Calculated properties

Task: estimate the r2SCAN result for tetragonal Zr5AlSn2 in No. 140.
Answer: cell volume V 698.9 Å³, number of formula units Z 4 and volume per atom 21.84 Å³

Task: estimate the r2SCAN result for tetragonal Zr5Te4 in No. 87.
Answer: cell volume V (Z = 2) 457.8 Å³

Q: What does HSEsol give for monoclinic CrAu4 in No. 12?
A: The cell volume V is 166.5 Å³, the number of formula units Z is 2 and the volume per atom is 16.65 Å³.

Task: estimate the PBEsol result for rhombohedral BaSrF2I2 in No. 166.
Answer: cell volume V (hexagonal axes) 568.6 Å³ and number of formula units Z 3

Task: estimate the r2SCAN result for NaCl-type scandium monosulfide.
Answer: cell volume V (8 atoms) 142.0 Å³ and volume per atom 17.75 Å³

Q: What does PBE give for tetragonal Pt6GaAs in No. 123?
A: The cell volume V is 125.4 Å³ and the number of formula units Z is 1.

Task: estimate the WC result for Ni3Al in Fm-3m.
Answer: cell volume V 176.8 Å³ and number of formula units Z 4

Task: estimate the GFN1-xTB (tight binding) result for orthorhombic Si3Ge5 in No. 38.
Answer: cell volume V 374.5 Å³, number of formula units Z 2 and volume per atom 23.40 Å³

Task: estimate the PBEsol result for γ-CuBr in F-43m.
Answer: cell volume V (Z = 4) 173.7 Å³

Q: What does r2SCAN+rVV10 give for hexagonal RhSeCl in No. 186?
A: The cell volume V (6 atoms) is 124.9 Å³.

Task: estimate the r2SCAN result for monoclinic Ca2Cu in No. 12.
Answer: cell volume V 359.0 Å³ and number of atoms in the cell 12

Task: estimate the r2SCAN result for orthorhombic LaWO4 in No. 65.
Answer: cell volume V 173.4 Å³ and number of atoms in the cell 12

Q: What does r2SCAN give for monoclinic Pd5Sn in No. 12?
A: The cell volume V is 187.4 Å³ and the number of atoms in the cell is 12.

Q: What does PBEsol give for cubic Fe7Ru in No. 225?
A: The cell volume V is 335.9 Å³ and the number of atoms in the cell is 32.

Task: estimate the PET-OMAD-S (machine-learned potential) result for W3Mo2 in Fmmm.
Answer: cell volume V 311.3 Å³ and number of formula units Z 4

Task: estimate the PBEsol result for tetragonal Ruddlesden-Popper Sr3Hf2O7 in I4/mmm.
Answer: cell volume V (Z = 2) 346.9 Å³

Q: What does r2SCAN+D3(BJ) give for InGaS3 in Cmc21?
A: The cell volume V (20 atoms) is 444.5 Å³.

Task: estimate the r2SCAN+rVV10 result for monoclinic Cs3ScICl5 in No. 9.
Answer: cell volume V (Z = 8) 2818 Å³ and volume per atom 35.23 Å³

Task: estimate the optB88-vdW result for monoclinic Mg2TiO4 (magnesium orthotitanate) in No. 12.
Answer: cell volume V (14 atoms) 164.7 Å³

Task: estimate the r2SCAN result for LuTaSe4 in P2/c.
Answer: cell volume V (12 atoms) 294.4 Å³

Task: estimate the r2SCAN+SOC result for monoclinic Ba2SrCaS4 in No. 10.
Answer: cell volume V 232.8 Å³ and number of formula units Z 1

Task: estimate the PET-OMat-S (machine-learned potential) result for orthorhombic Fe3Ni4 in No. 71.
Answer: cell volume V (Z = 2) 156.2 Å³

Q: What does r2SCAN give for tetragonal Pd7BiAs2 in No. 139?
A: The cell volume V (20 atoms) is 340.2 Å³.

Task: estimate the PET-MAD-S 1.6 (machine-learned potential) result for W (tungsten).
Answer: cell volume V 31.88 Å³, number of atoms in the cell 2 and volume per atom 15.94 Å³